Calculated properties

compound, space group, method, result
Ga4Ca2Ba, #71, SevenNet-0 (machine-learned potential), cell volume 392.3 Å³; number of formula units Z 2
SbTe, #225, PBEsol, cell volume 240.4 Å³; number of formula units Z 4
MgAt2, P42/nmc, r²SCAN+D4, cell volume 264.1 Å³; number of formula units Z 2; volume per atom 44.02 Å³
Sr2Se3, #2, r²SCANh, cell volume (Z = 1) 150.5 Å³
Pt3TeSSe4, #156, r²SCAN+D3(BJ), cell volume 190.1 Å³; number of atoms in the cell 9
NpGaTlBr6, #102, r²SCAN+U, cell volume (18 atoms) 711.5 Å³
ZrHf2N, #65, r2SCAN, cell volume (8 atoms) 141.2 Å³
AlZn2AsO6, #15, r2SCAN, cell volume (40 atoms) 405.2 Å³
TaNi2Pd, Pmmn, r2SCAN, cell volume 314.9 Å³; number of formula units Z 6
WNiCu2S5, #164, r²SCAN+rVV10, cell volume (72 atoms) 1155 Å³
KH, Fm-3m, RPBE, cell volume (8 atoms) 200.2 Å³
mu-phase Ni7Ta6, -, PET-OMat-S (machine-learned potential), cell volume (hexagonal axes) 540.4 Å³; number of atoms in the cell 39
rocksalt strontium telluride, -, LDA, cell volume 279.7 Å³; number of formula units Z 4
Ru7Cr3, #12, PBEsol, cell volume (Z = 2) 257.1 Å³
hexagonal InSc3, -, optB88-vdW, cell volume (8 atoms) 182.0 Å³
ZnBeSe2, #26, PET-OMAD-S (machine-learned potential), cell volume 155.9 Å³; number of atoms in the cell 8